{"formula": "palmierite-type Sr3V2O8", "xc": "r²SCAN", "volume of the conventional unit cell (hexagonal axes, Z = 3) [Å³]": 551.2}
{"formula": "InGa", "sg": "Cmcm", "xc": "PET-OMAD-S (machine-learned potential)", "volume of the conventional unit cell [Å³]": 175.9, "number of formula units Z": 4}
{"formula": "Na2SrPbBr6", "sg": "R3", "xc": "PBEsol", "volume of the conventional unit cell (hexagonal axes) [Å³]": 986.9, "number of atoms in the cell": 30}
{"formula": "Ga2AlB2Sb5", "sg": "Cm", "xc": "MACE-MPA-0 (machine-learned potential)", "volume of the conventional unit cell [Å³]": 491.9, "number of atoms in the cell": 20}
{"formula": "TiNbAl2", "sg": "Pmmm", "xc": "PBE", "volume of the conventional unit cell [Å³]": 65.97, "number of atoms in the cell": 4, "volume per atom [Å³]": 16.49}
{"formula": "Rb2CeNpO6", "sg": "Fm-3m", "xc": "r²SCAN", "volume of the conventional unit cell [Å³]": 651.2, "number of formula units Z": 4}
{"formula": "Co2NbSi2", "sg": "I4/mmm", "xc": "LDA", "volume of the conventional unit cell [Å³]": 122.6, "number of atoms in the cell": 10}
{"formula": "willemite-II Si3N4", "sg": "I-43d", "xc": "PET-MAD-S 1.6+D3(BJ) (machine-learned potential)", "volume of the conventional unit cell (Z = 4) [Å³]": 265.4}
{"formula": "V2Pt3", "sg": "I4/mmm", "xc": "r²SCAN", "volume of the conventional unit cell [Å³]": 142.6, "number of formula units Z": 2}
{"formula": "RbLaGe2Cl8", "sg": "P-1", "xc": "r2SCAN+rVV10", "volume of the conventional unit cell [Å³]": 371.5, "number of formula units Z": 1, "volume per atom [Å³]": 30.96}
{"formula": "GaIn2BN4", "sg": "Cm", "xc": "PET-OMat-S (machine-learned potential)", "volume of the conventional unit cell (16 atoms) [Å³]": 197.6}
{"formula": "MgGaAlSe2Te2", "sg": "C2", "xc": "r²SCAN", "volume of the conventional unit cell [Å³]": 407.0, "number of atoms in the cell": 14, "volume per atom [Å³]": 29.07}
{"formula": "KCuO", "sg": "F-43m", "xc": "r²SCAN", "volume of the conventional unit cell [Å³]": 192.7, "number of formula units Z": 4, "volume per atom [Å³]": 16.06}
{"formula": "CoPt6Ni5", "sg": "Immm", "xc": "PET-OMat-S (machine-learned potential)", "volume of the conventional unit cell (Z = 2) [Å³]": 320.2, "volume per atom [Å³]": 13.34}
{"formula": "Sn4SeTe3", "sg": "R-3m", "xc": "MACE-MPA-0 (machine-learned potential)", "volume of the conventional unit cell (hexagonal axes, 24 atoms) [Å³]": 752.4}
{"formula": "Mn2Fe3GeSi2", "sg": "Cmcm", "xc": "r²SCAN", "volume of the conventional unit cell (Z = 4) [Å³]": 393.6}